{"formula": "PdAu₆In", "sg": "I4/mmm, No. 139", "xc": "r²SCAN", "unit cell volume [Å³]": 280.4, "number of formula units Z": 2}
{"formula": "CaZn₂O₃", "sg": "P3m1, No. 156", "xc": "rigid-ion Morse (force field)", "unit-cell volume [Å³]": 165.0, "number of formula units Z": 2, "volume per atom [Å³]": 13.75}
{"formula": "MgZrPdIn", "sg": "F4̄3m, No. 216", "xc": "GGA-PBEsol", "cell volume V (16 atoms) [Å³]": 302.3}
{"formula": "BaLaCu₂Zn₂", "sg": "P3̄m1, No. 164", "xc": "r2SCAN+SOC", "volume of the unit cell [Å³]": 143.5, "number of atoms in the cell": 6, "volume per atom [Å³]": 23.92}
{"formula": "CaSb2O4", "sg": "C2/m", "xc": "r2SCAN+D3(BJ)", "unit cell volume [Å³]": 459.0, "number of atoms in the cell": 28}
{"formula": "LiAg₃O₂", "sg": "R3̄m, No. 166", "xc": "MACE-MPA-0 (machine-learned potential)", "conventional cell volume (hexagonal axes, Z = 3) [Å³]": 309.1}
{"formula": "Hf₅Ru₃", "sg": "P4/mmm, No. 123", "xc": "r²SCAN", "volume of the conventional unit cell [Å³]": 144.2, "number of formula units Z": 1}
{"formula": "Li2(OH)2·H2O", "sg": "Ama2", "xc": "r2SCAN+rVV10", "volume of the unit cell (36 atoms) [Å³]": 256.3}
{"formula": "zinc blende aluminum phosphide", "xc": "PBEsol+D3", "conventional cell volume (8 atoms) [Å³]": 162.0}
{"formula": "magnesium hexafluorozirconate (MgZrF₆)", "sg": "C2/m, No. 12", "xc": "SevenNet-0 (machine-learned potential)", "remark": "doubtful", "conventional cell volume [Å³]": 264.1, "number of atoms in the cell": 16}
{"formula": "MnCoFe₃Ni₃", "sg": "I4mm, No. 107", "xc": "r²SCAN", "unit cell volume (Z = 4) [Å³]": 368.7}
{"formula": "MgLaIrGe₂", "sg": "I4̄m2, No. 119", "xc": "GGA-PBEsol", "conventional cell volume [Å³]": 192.1, "number of formula units Z": 2, "volume per atom [Å³]": 19.21}
{"formula": "La₃CuGeSe₇", "sg": "P6₃, No. 173", "xc": "rVV10", "unit cell volume [Å³]": 638.9, "number of formula units Z": 2}
{"formula": "AlAsO4", "sg": "Cmmm", "xc": "vdW-DF3-opt1", "unit cell volume (Z = 2) [Å³]": 110.8}
{"formula": "Mg4Ag4Bi3Sb", "sg": "I4mm", "xc": "LDA", "volume of the conventional unit cell [Å³]": 529.5, "number of formula units Z": 2}
{"formula": "TiSeTe", "sg": "P3m1, No. 156", "xc": "PBE+D3(BJ)", "volume of the unit cell [Å³]": 68.89, "number of atoms in the cell": 3}